When TiW$_5$ (010) (space group #65) (terminated by 2 W over 2 W) is calculated with r²SCAN, the E$_{vac}$ − E$_F$ is 4.07 eV.
We ran r²SCAN on YRh$_2$Sn (10-10) (space group #194) (7.7 Å film) and found that its E$_{vac}$ − E$_F$ is 3.74 eV.
When TaW$_3$ (110) (space group #225) is calculated with r2SCAN+rVV10, the E$_{vac}$ − E$_F$ is 4.89 eV.
We ran r²SCAN on NbRh$_4$In$_3$ (100) (space group #139) and found that its E$_{vac}$ − E$_F$ is 4.56 eV.
We ran r2SCAN+rVV10 on KBi$_2$ (111) (space group #227) and found that its E$_{vac}$ − E$_F$ is 2.70 eV.
When an atomically thin sheet of Ge$_2$SbS$_3$ (space group #11) (2 layers) is calculated with LDA, the E$_{vac}$ − E$_F$ is 5.16 eV.
When Co$_5$Ni$_3$ (110) (space group #65) is calculated with r²SCAN, the E$_{vac}$ − E$_F$ is 4.51 eV.
When Y$_3$Ir$_4$Ge$_{13}$ (211) (space group #223) is calculated with r²SCAN, the E$_{vac}$ − E$_F$ is 4.32 eV.
We ran r²SCAN on the (110) surface of NiSi3P4 (space group I-42m) (ending in Si2P2 over NiSiP2) and found that its E$_{vac}$ − E$_F$ is 4.63 eV.
We ran r²SCAN on a (111)-oriented surface of strontium boride (SrB$_6$) (space group #221) (terminated by 3 B over Sr) and found that its E$_{vac}$ − E$_F$ is 4.29 eV. In experiments on SrB6 (Pm-3m), the work function is 2.67 eV (Richardson constant 0.14 A/cm2K2).
We ran PBEsol on Mg$_3$Au$_2$In (110) (space group #123) (9.4 Å film) and found that its E$_{vac}$ − E$_F$ is 4.09 eV.
We ran r²SCAN on MnNi$_2$Al$_3$ (100) (space group #123) (terminated by 3 Al over MnNi$_2$) and found that its E$_{vac}$ − E$_F$ is 3.93 eV.
We ran optPBE-vdW on a (100) film of Ag4Zn5 (about 8 Å thick ({110} on the underlying cubic axes)) and found that its E$_{vac}$ − E$_F$ is 4.33 eV.
When Ca$_4$Au$_5$In (110) (space group #123) (10.1 Å film) is calculated with HISS, the E$_{vac}$ − E$_F$ is 3.10 eV.
We ran r²SCAN on a (100)-oriented surface of lanthanum monogermanide (LaGe) (space group #63) (terminated by LaGe over LaGe) and found that its E$_{vac}$ − E$_F$ is 3.44 eV.
We ran r²SCAN on SrAl$_2$Ge$_2$ (0001) (space group #164) (terminated by Al over Ge) and found that its E$_{vac}$ − E$_F$ is 4.31 eV.
We ran r²SCAN on the (001) surface of AgCuGeSe3 (space group Cc) (ending in 2 Se over Se) and found that its E$_{vac}$ − E$_F$ is 6.08 eV.
When HgZr$_4$N$_3$ (10-12) (space group #194) is calculated with r²SCAN, the E$_{vac}$ − E$_F$ is 3.27 eV.
When Y$_{11}$In$_6$Ge$_4$ (101) (space group #139) (terminated by Y over 2 In) is calculated with r²SCAN, the E$_{vac}$ − E$_F$ is 3.86 eV.
We ran r²SCAN on Nd$_2$AlGe$_6$ (11-1) (space group #12) (terminated by a half-occupied layer of Ge over Al) and found that its E$_{vac}$ − E$_F$ is 4.06 eV.
We ran r²SCAN on Lu$_4$MgGe$_4$ (100) (space group #62) and found that its E$_{vac}$ − E$_F$ is 3.61 eV.
We ran r²SCAN on AuSi (110) (space group #63) and found that its E$_{vac}$ − E$_F$ is 4.33 eV.
We ran r²SCAN on the (100) surface of GdAg2In (space group Fm-3m) (ending in GdIn over 2 Ag) and found that its E$_{vac}$ − E$_F$ is 3.49 eV.
We ran r²SCAN on a (100) film of LuFe4Ge2 (about 10 Å thick) (remark: doubtful) and found that its E$_{vac}$ − E$_F$ is 4.55 eV.